formula	space group	functional	remark	result
LaZrCu2Sb2	P-3m1	AM05	-	conventional cell volume 126.4 Å³; number of atoms in the cell 6
LiVSe2	R-3m	PET-OMat-S (machine-learned potential)	-	unit cell volume (hexagonal axes) 223.6 Å³; number of atoms in the cell 12; volume per atom 18.64 Å³
AlBN2	P21/m	r²SCAN+D3(BJ)	-	unit cell volume 88.38 Å³; number of atoms in the cell 8; volume per atom 11.05 Å³
Y3Sc2GaN6	Cm	GGA-PBEsol	-	conventional cell volume 300.9 Å³; number of atoms in the cell 24
Ca2PtAuP2	P-6m2	optPBE-vdW	-	conventional cell volume (6 atoms) 125.4 Å³
MnCoCuGe2	Pmma	r2SCAN meta-GGA	-	conventional cell volume 135.0 Å³; number of atoms in the cell 10; volume per atom 13.50 Å³
SrRh2Se4	P21/m	r2SCAN meta-GGA	-	unit cell volume (Z = 2) 338.2 Å³
nickel rhodite	I41md	r²SCAN+U	-	unit cell volume 308.3 Å³; number of atoms in the cell 28; volume per atom 11.01 Å³
TiTa2Os5	P4/mmm	GGA-PBE	-	volume of the conventional unit cell (8 atoms) 123.4 Å³
Mg6AgIn	P4/mmm	MACE-MPA-0 (machine-learned potential)	-	unit-cell volume (8 atoms) 171.9 Å³; volume per atom 21.49 Å³
PNO2F6	C2/m	MACE-MPA-0+D3(BJ) (machine-learned potential)	-	unit cell volume (Z = 2) 259.0 Å³; volume per atom 12.95 Å³
PdCdAu2	F222	r²SCAN+SOC	-	unit-cell volume 273.7 Å³; number of atoms in the cell 16
TiAl2Si	P4/nmm	GGA-PBE	-	unit cell volume (8 atoms) 120.2 Å³
LiI	P63/mmc	GGA-PBEsol	-	unit cell volume 122.8 Å³; number of formula units Z 2; volume per atom 30.69 Å³
PbSnCl4	P21/c	r²SCAN+rVV10	-	volume of the conventional unit cell (12 atoms) 344.6 Å³; volume per atom 28.72 Å³
OsBrCl4	P-1	r²SCAN+rVV10	-	cell volume V 301.2 Å³; number of atoms in the cell 12
HfSc3Ti4P4	I4mm	GGA-PBEsol	-	unit cell volume 382.7 Å³; number of atoms in the cell 24
calcium silicon nitride	Pna21	r2SCAN meta-GGA	-	cell volume V (Z = 4) 198.2 Å³
anatase (titanium dioxide)	-	r²SCAN+D3(BJ)	-	volume of the conventional unit cell 136.4 Å³; number of atoms in the cell 12
Co3BN3	P4/mmm	SevenNet-0 (machine-learned potential)	not the ground state	cell volume V 65.62 Å³; number of formula units Z 1
alpha-tin monoxide	-	rev-vdW-DF2	-	volume of the unit cell (4 atoms) 71.66 Å³; volume per atom 17.92 Å³
In5Se5Br	Pmn21	r²SCAN+rVV10	-	unit cell volume 589.6 Å³; number of atoms in the cell 22; volume per atom 26.80 Å³
NaAlSiTeSe2S	P1	r²SCAN+rVV10	-	cell volume V (14 atoms) 380.4 Å³
L21 Ru2HfSn	-	revPBE	-	volume of the conventional unit cell 271.5 Å³; number of atoms in the cell 16
Sc3ZrO	C2/m	r2SCAN meta-GGA	-	unit-cell volume 377.8 Å³; number of formula units Z 4
CsTlSnCl6	F-43m	PET-OMat-S (machine-learned potential)	-	cell volume V 1164 Å³; number of atoms in the cell 36
Ta3Ti2W3	Immm	EAM (force field)	-	volume of the conventional unit cell 272.8 Å³; number of atoms in the cell 16
InAlPAs	R3m	GGA-PBEsol	-	cell volume (hexagonal axes) 577.4 Å³; number of formula units Z 6
UPt2	I4/mmm	r2SCAN meta-GGA	-	unit-cell volume (Z = 4) 236.4 Å³; volume per atom 19.70 Å³
ZrTi2C	Cmmm	HSE06 hybrid DFT	-	volume of the unit cell (Z = 2) 126.2 Å³; volume per atom 15.78 Å³
Fe5Ni2	C2/m	EAM (force field)	-	conventional cell volume 154.8 Å³; number of atoms in the cell 14; volume per atom 11.05 Å³
zinc blende ZnTe	-	PET-OMat-S (machine-learned potential)	-	unit cell volume (8 atoms) 236.4 Å³